crystal	symmetry	functional	result
SnLa4Sb	#15	r2SCAN	number of electrons in occupied 5d states per La atom 2.2; centre of gravity of the occupied La 5d states with respect to the Fermi energy -1.41 eV; number of electrons in occupied 4f states per La atom 0.1; centre of gravity of the occupied La 4f states with respect to the Fermi energy -1.17 eV; number of electrons in occupied 5s states per Sn atom 1.3; centre of gravity of the occupied Sn 5s states with respect to the Fermi energy -7.26 eV
Rh2Ti2La	#139	r2SCAN	number of electrons in occupied 5d states per La atom 2.2; centre of gravity of the occupied La 5d states with respect to the Fermi energy -2.09 eV; number of electrons in occupied 4f states per La atom 0.2; centre of gravity of the occupied La 4f states with respect to the Fermi energy -1.78 eV; number of electrons in occupied 3d states per Ti atom 2.8; centre of gravity of the occupied Ti 3d states with respect to the Fermi energy -1.99 eV
KAs4O6N3	#191	r2SCAN	number of electrons in occupied 2p states per O atom 4.8; centre of gravity of the occupied O 2p states with respect to the top of the valence band -4.12 eV; number of electrons in occupied 2p states per N atom 3.2; centre of gravity of the occupied N 2p states with respect to the top of the valence band -4.24 eV
Mg5La4Ba	#123	r2SCAN	number of electrons in occupied 5p states per Ba atom 6.0; centre of gravity of the occupied Ba 5p states with respect to the Fermi energy -14.19 eV; number of electrons in occupied 5d states per La atom 2.8; centre of gravity of the occupied La 5d states with respect to the Fermi energy -1.07 eV; number of electrons in occupied 4f states per La atom 0.1; centre of gravity of the occupied La 4f states with respect to the Fermi energy -0.58 eV
Li2SbPO2F6	#1	r2SCAN	number of electrons in occupied 5s states per Sb atom 1.6; centre of gravity of the occupied Sb 5s states with respect to the top of the valence band -5.28 eV; number of electrons in occupied 5p states per Sb atom 1.2; centre of gravity of the occupied Sb 5p states with respect to the top of the valence band -3.81 eV; number of electrons in occupied 3p states per P atom 1.0; centre of gravity of the occupied P 3p states with respect to the top of the valence band -5.61 eV
Rb2AgPdF6	Fm-3m	r2SCAN	number of electrons in occupied 4p states per Rb atom 6.0; centre of gravity of the occupied Rb 4p states with respect to the Fermi energy -9.94 eV; number of electrons in occupied 4d states per Ag atom 9.7; centre of gravity of the occupied Ag 4d states with respect to the Fermi energy -2.42 eV; number of electrons in occupied 4d states per Pd atom 8.1; centre of gravity of the occupied Pd 4d states with respect to the Fermi energy -3.05 eV
NpPa3K4Se8	#166	r2SCAN+rVV10	number of electrons in occupied 5f states per Np atom 4.2; centre of gravity of the occupied Np 5f states with respect to the top of the valence band -1.55 eV; number of electrons in occupied 4p states per Se atom 4.6; centre of gravity of the occupied Se 4p states with respect to the top of the valence band -3.77 eV
La2Mg2Sb3	C2/m	r2SCAN+rVV10	number of electrons in occupied 5p states per Sb atom 4.2; centre of gravity of the occupied Sb 5p states with respect to the Fermi energy -2.94 eV
NiCo5Hf6	#71	r2SCAN	number of electrons in occupied 5d states per Hf atom 3.2; centre of gravity of the occupied Hf 5d states with respect to the Fermi energy -2.58 eV; number of electrons in occupied 3d states per Co atom 7.8; centre of gravity of the occupied Co 3d states with respect to the Fermi energy -2.47 eV; number of electrons in occupied 3d states per Ni atom 8.8; centre of gravity of the occupied Ni 3d states with respect to the Fermi energy -2.38 eV
PdIr2Cr	#166	r2SCAN	number of electrons in occupied 3d states per Cr atom 4.9; centre of gravity of the occupied Cr 3d states with respect to the Fermi energy -2.36 eV; number of electrons in occupied 5d states per Ir atom 7.9; centre of gravity of the occupied Ir 5d states with respect to the Fermi energy -3.40 eV; number of electrons in occupied 4d states per Pd atom 9.3; centre of gravity of the occupied Pd 4d states with respect to the Fermi energy -2.87 eV
Fe8Nb3Y	#156	r2SCAN	number of electrons in occupied 4d states per Y atom 2.5; centre of gravity of the occupied Y 4d states with respect to the Fermi energy -2.40 eV; number of electrons in occupied 4d states per Nb atom 4.3; centre of gravity of the occupied Nb 4d states with respect to the Fermi energy -2.25 eV; number of electrons in occupied 3d states per Fe atom 6.7; centre of gravity of the occupied Fe 3d states with respect to the Fermi energy -2.60 eV
NiPdSb	P4/nmm	r2SCAN	number of electrons in occupied 3d states per Ni atom 8.9; centre of gravity of the occupied Ni 3d states with respect to the Fermi energy -1.99 eV; number of electrons in occupied 4d states per Pd atom 9.4; centre of gravity of the occupied Pd 4d states with respect to the Fermi energy -3.28 eV; number of electrons in occupied 5s states per Sb atom 1.6; centre of gravity of the occupied Sb 5s states with respect to the Fermi energy -10.27 eV